Pt7AuSn (Imm2, No. 44) by MACE-MPA-0 (machine-learned potential) => unit cell volume 294.5 Å³, number of formula units Z 2
YScPd2 (Fm-3m, No. 225) by r2SCAN+rVV10 => conventional cell volume (Z = 4) 311.2 Å³
ErCl3 (Pnnm, No. 58) by r2SCAN+rVV10 => volume of the unit cell 437.0 Å³, number of atoms in the cell 16, volume per atom 27.31 Å³
Pb4Se3S (Pm-3m) by DFT-PBEsol => unit cell volume 222.6 Å³, number of formula units Z 1, volume per atom 27.83 Å³
B2PAs (I-42d, No. 122) by DFT-PBEsol => conventional cell volume 200.5 Å³, number of atoms in the cell 16, volume per atom 12.53 Å³
NbCo3 (P63mc, No. 186) by AM05 => unit cell volume (Z = 6) 283.4 Å³
KInBr3 (P-3, No. 147) by DFT (r2SCAN) => conventional cell volume 695.4 Å³, number of formula units Z 4
KV2O5 (Cc) by DFT (r2SCAN) => unit cell volume 504.6 Å³, number of atoms in the cell 32, volume per atom 15.77 Å³